intermetallic ScAl$_3$ in P6$_3$/mmc
functional: r²SCAN
resistivity ρ at 300 K: 17.0 μΩ-cm

intermetallic PrZn$_2$Al$_2$ in I4/mmm
functional: r²SCAN
resistivity ρ at 300 K: 13.0 μΩ-cm

intermetallic InBi in P4/nmm
functional: PBEsol with spin–orbit coupling
resistivity ρ at 300 K: 78.0 μΩ-cm
lab value: resistivity = 100 μΩ cm

YCu4Ag in F-43m
functional: r²SCAN
resistivity ρ at 300 K: 28.0 μΩ-cm

ordered Ba$_{0.25}$Ca$_{0.75}$Al$_2$ in P3m1
functional: r²SCAN
resistivity ρ at 300 K: 29.0 μΩ-cm

NaCl-type SnAs
functional: r²SCAN
resistivity ρ at 300 K: 9.4 μΩ-cm
lab value: resistivity = 50 μΩ cm (298 K)

hafnium zirconium vanadium nitride (Hf$_2$ZrVN$_4$) in P3m1, lattice parameters set to Hf$_2$ZrTaN$_4$ values
functional: PBEsol
resistivity ρ at 300 K: 79.5 μΩ-cm

intermetallic Au$_2$AgZn in P4/mmm
functional: r²SCAN
resistivity ρ at 300 K: 5.4 μΩ-cm

intermetallic Zr$_2$NbMo$_3$ in R$\bar{3}$m
functional: PBEsol
resistivity ρ at 300 K: 15.6 μΩ-cm

AlB2-type NbB2 in P6/mmm
functional: PBEsol
resistivity ρ at 300 K: 8.5 μΩ-cm
lab value: resistivity = 12 μΩ cm (293 K)

HfMoP in P-62m
functional: r²SCAN
resistivity ρ at 300 K: 44.0 μΩ-cm

scandium nickel carbide (ScNiC$_2$) in P4/nmm
functional: r²SCAN
resistivity ρ at 300 K: 32.8 μΩ-cm

intermetallic NdPdGa in Pnma
functional: r²SCAN
resistivity ρ at 300 K: 71.0 μΩ-cm

intermetallic Tm$_2$Pd$_2$Pb in P4/mbm
functional: r²SCAN
resistivity ρ at 300 K: 25.0 μΩ-cm

D022 WNi$_3$
functional: r²SCAN
resistivity ρ at 300 K: 21.5 μΩ-cm

intermetallic CoNi$_2$CuAl$_4$ in Pmmm
functional: PBEsol
resistivity ρ at 300 K: 10.5 μΩ-cm

BaSrZn in P4/mmm, on the lattice of BaCaZn
functional: PBEsol
resistivity ρ at 300 K: 41.9 μΩ-cm

titanium aluminum tin carbide (Ti$_4$AlSnC$_2$) in P$\bar{6}$m2
functional: r²SCAN
resistivity ρ at 300 K: 15.1 μΩ-cm

intermetallic Y$_2$Zn$_{17}$ in R$\bar{3}$m
functional: r²SCAN
resistivity ρ at 300 K: 17.0 μΩ-cm

intermetallic LaGa$_2$ in P6/mmm
functional: r²SCAN
resistivity ρ at 300 K: 53.5 μΩ-cm

Cu3Au-type ZrPt$_3$
functional: r²SCAN
resistivity ρ at 300 K: 11.0 μΩ-cm

B-phase VO$_2$
functional: PBEsol
resistivity ρ at 300 K: 320.0 μΩ-cm

intermetallic Cd$_5$Cu in Pmmm, lattice parameters set to Ag$_5$Cu values
functional: r²SCAN
resistivity ρ at 300 K: 4.3 μΩ-cm

RbPt2Cd3 in Cmcm
functional: r²SCAN
resistivity ρ at 300 K: 41.2 μΩ-cm